Computed values

monoclinic C4H4BrN2NaO3 in C2/c, vacant C site (Va_C), 8f lattice site located at 0.21, 0.05, 0.67
functional: r2SCAN+rVV10 with HSE06 band edges
number of unpaired electrons in the +2 charge state: 0.00
number of unpaired electrons in the 0 charge state: 0.00
number of unpaired electrons in the -1 charge state: 1

trigonal RhSF in P3m1, S-site N (N_S)
functional: r2SCAN+rVV10 with HSE06 band edges
number of unpaired electrons in the +1 charge state: 0.00
number of unpaired electrons in the 0 charge state: 1
number of unpaired electrons in the -1 charge state: 0.00

triclinic Ca2ZrTiSi2O10 in P-1, Ti-site Al (Al_Ti)
functional: r2SCAN with HSE06 band edges
number of unpaired electrons in the +1 charge state: 0.00
number of unpaired electrons in the 0 charge state: 1
number of unpaired electrons in the -1 charge state: 0.00

MgTa2O6 in P42/mnm, N on O's site, site 4f at 0.31 0.31 0
functional: r2SCAN with HSE06 band edges
remark: further charges may be stable
number of unpaired electrons in the 0 charge state: 1
number of unpaired electrons in the -1 charge state: 0.00

orthorhombic MgAl2O4 in Cmcm, Al-site Be (Be_Al)
functional: r2SCAN with HSE06 band edges
remark: further charges may be stable
number of unpaired electrons in the 0 charge state: 1
number of unpaired electrons in the -1 charge state: 0.00

tetragonal K2UO4 in I4/mmm, O-site Cl (Cl_O), atomic position 4e: 0, 0, 0.15
functional: r2SCAN with HSE06 band edges
remark: further charges may be stable
number of unpaired electrons in the +1 charge state: 0.00
number of unpaired electrons in the 0 charge state: 1

cubic BaTaF7 in Pa-3, Ba-site Y (Y_Ba), on the 4b lattice site at 0.5, 0.5, 0.5
functional: r2SCAN with HSE06 band edges
remark: further charges may be stable
number of unpaired electrons in the +1 charge state: 0.00
number of unpaired electrons in the 0 charge state: 1

Li6Ho(BO3)3 in P21/c, N on O's site, site 4e at 0.35 0.69 0.16
functional: r2SCAN with HSE06 band edges
number of unpaired electrons in the +1 charge state: 0.00
number of unpaired electrons in the 0 charge state: 1
number of unpaired electrons in the -1 charge state: 0.00

monoclinic AgMgGaSe3 in Cm, vacant Ag site (Va_Ag)
functional: r2SCAN+rVV10 with HSE06 band edges
remark: further charges may be stable
number of unpaired electrons in the 0 charge state: 1
number of unpaired electrons in the -1 charge state: 0.00

polar orthorhombic HfO2 in Pca2_1, Hf-site Mn (Mn_Hf)
functional: r2SCAN with HSE06 band edges
remark: further charges may be stable
number of unpaired electrons in the +1 charge state: 2
number of unpaired electrons in the 0 charge state: 3
number of unpaired electrons in the -1 charge state: 4
number of unpaired electrons in the -2 charge state: 5

monoclinic Ba2GeO4 in P2_1/c, Ge-site Sb (Sb_Ge)
functional: r2SCAN with HSE06 band edges
number of unpaired electrons in the +1 charge state: 0.00
number of unpaired electrons in the -1 charge state: 0.00
number of unpaired electrons in the -2 charge state: 1
number of unpaired electrons in the -3 charge state: 0.00

triclinic Ca2TiSnSi2O10 in P-1, Ti-site Al (Al_Ti)
functional: r2SCAN with HSE06 band edges
number of unpaired electrons in the +1 charge state: 0.00
number of unpaired electrons in the 0 charge state: 1
number of unpaired electrons in the -1 charge state: 0.00

K2NiF4-type Sr2HfO4, Sr-site Li (Li_Sr)
functional: r2SCAN with HSE06 band edges
remark: The perfect crystal gains by a distortion that a defect or a carrier set off in another calculation, so it is probably unstable at 0 K, and these numbers are for the undistorted form
number of unpaired electrons in the +1 charge state: 0.00
number of unpaired electrons in the 0 charge state: 1
number of unpaired electrons in the -1 charge state: 0.00

monoclinic Hg2(AsO4)F in C2/c, O self-interstitial (O_i)
functional: r2SCAN with HSE06 band edges
number of unpaired electrons in the +2 charge state: 0.00
number of unpaired electrons in the +1 charge state: 1
number of unpaired electrons in the 0 charge state: 0.00
number of unpaired electrons in the -1 charge state: 1
number of unpaired electrons in the -2 charge state: 0.00

orthorhombic Y2W3O12, W-site Nb (Nb_W), on the 8d position, fractional coordinates 0.14, 0.11, 0.38
functional: r2SCAN with HSE06 band edges
number of unpaired electrons in the +2 charge state: 1
number of unpaired electrons in the +1 charge state: 0.00
number of unpaired electrons in the -1 charge state: 0.00

monoclinic Ac3Si2S8I in C2/c, S-site N (N_S), 8f lattice site located at 0.15, 0.1, 0.85
functional: r2SCAN+rVV10 with HSE06 band edges
remark: further charges may be stable
number of unpaired electrons in the 0 charge state: 1
number of unpaired electrons in the -1 charge state: 0.00